Calculated properties

Formula	Symmetry	Case	Theory	Electrical resistivity at 300 K [μΩ cm]
tetragonal NbTi₃C₂N₂	I4/mmm	keeping the HfTi₃C₂N₂ lattice	r²SCAN	31
ZrSi2-type LuGe₂	-	-	r²SCAN	24
orthorhombic TaV₂Ge₆	C222	keeping the TaNb₂Ge₆ lattice	r²SCAN	96
hexagonal Zr₂In	P6₃/mmc	-	r²SCAN	59
orthorhombic HfTi₂Ga	Pmmm	-	PBEsol	41
hexagonal CaNi₃AgB	P6/mmm	-	r²SCAN	12
trigonal ScHf₃C₂S₂	P3m1	-	r²SCAN	34
tetragonal Nb₂SiP	P4mm	-	r²SCAN	33